At the r2SCAN meta-GGA level, perovskite potassium magnesium trifluoride [Pm-3m, no. 221] shows a conventional cell volume of 63.16 Å³ and a number of formula units Z of 1.
At the HSE06 hybrid DFT level, stannite CCoTS (remark: not the ground state) shows a cell volume (Z = 2) of 319.7 Å³.
At the CHGNet 0.3.0 (machine-learned potential) level, Na6GeS [P-6m2, no. 187] shows a unit cell volume of 198.9 Å³ and a number of formula units Z of 1.
At the PET-OMat-S (machine-learned potential) level, ReCrB2 [Amm2, no. 38] shows a unit cell volume of 74.44 Å³ and a number of atoms in the cell of 8.
According to r2SCAN meta-GGA, cubic Laves phase HfMo2 has a unit cell volume of 429.6 Å³ and a number of formula units Z of 8.
At the r2SCAN meta-GGA level, K2CuNbSe4 [Fddd, no. 70] shows a unit-cell volume (64 atoms) of 1888 Å³ and a volume per atom of 29.50 Å³.
At the PBE+D3(BJ) level, TiSSe [R3m] shows a cell volume (hexagonal axes, 9 atoms) of 175.3 Å³ and a volume per atom of 19.47 Å³.
At the r2SCAN+rVV10 level, Cs2CdNp3S8 [Cm] shows a cell volume (28 atoms) of 927.9 Å³.
According to DFT (PBEsol), ScMgCuAu [F-43m, no. 216] has a unit-cell volume of 270.4 Å³ and a number of atoms in the cell of 16.
According to r2SCAN meta-GGA, Ag3Bi4O12 [Im-3, no. 204] has a volume of the conventional unit cell (Z = 2) of 555.6 Å³.
At the MACE-MPA-0 (machine-learned potential) level, Ge2STe [P4/mmm, no. 123] shows a volume of the unit cell of 95.27 Å³ and a number of atoms in the cell of 4.
At the rVV10 level, Zr2IClBr4 [Pm, no. 6] shows a cell volume V of 252.7 Å³, a number of formula units Z of 1 and a volume per atom of 31.59 Å³.
At the DFT (PBE) level, Sn2CO6 [C222, no. 21] shows a cell volume of 301.4 Å³ and a number of formula units Z of 2.
According to MACE-MPA-0 (machine-learned potential), Hf4CdC2As [P-6m2] has a cell volume V (Z = 1) of 134.5 Å³.
According to r2SCAN meta-GGA, Ba3SrAu2O4I2 [Cm] has a cell volume V of 667.3 Å³ and a number of atoms in the cell of 24.
At the DFT (PBEsol) level, Hf6MnP2 [P-62m, no. 189] shows a cell volume (9 atoms) of 157.5 Å³.
According to SevenNet-l3i5 (machine-learned potential), B2 plutonium telluride has a cell volume (Z = 1) of 55.14 Å³.
According to PW91, scheelite lutetium vanadate has a volume of the conventional unit cell of 279.5 Å³ and a number of formula units Z of 4.
At the r2SCAN+rVV10 level, β-SbO2 [C2/c] shows a volume of the conventional unit cell (24 atoms) of 303.8 Å³ and a volume per atom of 12.66 Å³.
At the DFT (PBEsol) level, Mg3Zn5S5Te3 [P3m1, no. 156] shows a cell volume of 379.7 Å³ and a number of formula units Z of 1.
At the PET-OMAD-S (machine-learned potential) level, Sn8Ge4Pb3Si [P3m1, no. 156] shows a unit cell volume of 507.1 Å³, a number of formula units Z of 1 and a volume per atom of 31.69 Å³.
According to r2SCAN+rVV10, LaBi3S6 [Pmn21, no. 31] has a conventional cell volume (20 atoms) of 500.8 Å³.
At the MACE-MPA-0 (machine-learned potential) level, BaCa3Sb2O [I4mm] shows a volume of the unit cell of 401.1 Å³ and a number of atoms in the cell of 14.
At the DFT (PBEsol) level, V2PtPdGa2 [P-6m2] (remark: not the ground state; doubtful) shows a unit cell volume (6 atoms) of 84.23 Å³.